Calculated properties

monoclinic TiCaTlBr6 (space group C2/c, no. 15); r2SCAN+U+rVV10; spin splitting between the valence band edges: 0.43 eV; CBM offset between the two spin channels: 0.65 eV
KSmTe2 (space group R-3m); r2SCAN+rVV10; bulk modulus B0: 31 GPa
monoclinic Sb2OSe2 (space group C2/m, no. 12), (6 0 -1) facet; r2SCAN+rVV10; surface energy per unit area: 0.31 J m-2
triclinic V2EuO2F8 (space group P-1, no. 2); r2SCAN+rVV10; μ_0M_s: 0.50 T; P(EF): 100 %
tetragonal Ga5IrRh4 (space group P4/mmm, no. 123); r2SCAN; R at λ = 450 nm: 47 %; R at λ = 550 nm: 46 %; R at λ = 633 nm: 44 %; R at λ = 650 nm: 44 %
monoclinic La4SI5 (space group C2/m, no. 12); r2SCAN+rVV10; La 5d PDOS at EF (states/eV/La atom): 0.53; La 4f PDOS at EF (states/eV/La atom): 0.11; S 3p PDOS at EF (states/eV/S atom): 0.017; I 5p PDOS at EF (states/eV/I atom): 0.023
orthorhombic GeVO4 (space group Cmmm, no. 65), (1 0 0) facet, top layer O, then GeVO2, from the bulk band edges; HSE06; surface ionisation energy: 8.05 eV
monoclinic Pd2Ca2P (space group C2/c, no. 15); r2SCAN; (ρλ)_max (worst transport axis): 88.5 ×10⁻¹⁶ Ω m²
LiSrWF8 (space group I-4); r2SCAN+U; effective density of states in the valence band at 300 K: 1.4e+21 per cm³; spacing between the uppermost valence band and the next one of like spin: 2.37 eV; energy spacing ΔE between the α- and β-spin valence-band tops: 2.46 eV
AgCuHgSiS4 (space group I-4), Si vacancy, in the growth that favours it most; r2SCAN with HSE06 band edges; defect formation energy of the +3 charge state for EF at the valence band edge: 1.70 eV; defect formation energy of the +2 charge state for EF at the valence band edge: 1.76 eV; defect formation energy of the +1 charge state for EF at the valence band edge: 2.52 eV; defect formation energy of the 0 charge state for EF at the valence band edge: 2.79 eV; defect formation energy of the -2 charge state for EF at the valence band edge: 4.62 eV
monoclinic Ba3Si2P4 (space group C2/c, no. 15), temp. 600 K; r2SCAN+rVV10; a-axis lattice thermal conductivity: 0.69 W/mK; lattice thermal conductivity κl in the b direction: 0.66 W/mK; lattice thermal conductivity along the c axis: 0.65 W/mK
cubic Nb15Ti (space group Pm-3m, no. 221); r2SCAN; d ln M/d ln V: 7.94; hydrostatic bulk modulus: 169 GPa